r²SCAN predicts that rhombohedral SnPd₆La₂B (space group R-3m) has an energy above hull (E_hull) of 55 meV/atom, a cohesive energy per atom of 4.94 eV per atom, a DOS at EF of 0.68 per eV per atom, a Sommerfeld parameter γ from the bare DOS at EF of 16.1 mJ/(mol K²), a D_calc of 8.91 g/cm3 and an energy of formation including the spin-orbit interaction of -0.744 eV per atom.
r²SCAN+rVV10 predicts that trigonal MoW₂Te₂Se₂S₂ (space group P3m1) has an energy above hull (E_hull) of 70 meV/atom, a cohesive energy per atom of 4.92 eV per atom, a DOS at EF of 0.03 per eV per atom, a Sommerfeld parameter γ from the bare DOS at EF of 0.72 mJ/(mol K²), a D_calc of 7.93 g/cm3 and an energy of formation including the spin-orbit interaction of -0.522 eV per atom.
r²SCAN+rVV10 predicts that triclinic CaSb₃ (space group P-1) has an energy above hull (E_hull) of 15 meV/atom, a cohesive energy per atom of 3.18 eV per atom, a DOS at EF of 0.05 per eV per atom, a Sommerfeld parameter γ from the bare DOS at EF of 0.44 mJ/(mol K²), a D_calc of 5.65 g/cm3 and an energy of formation including the spin-orbit interaction of -0.534 eV per atom.
PBEsol+DMFT gives Cr7Sn (space group I4/mmm) an electronic specific heat coefficient of 31.720 mJ/(mol K²).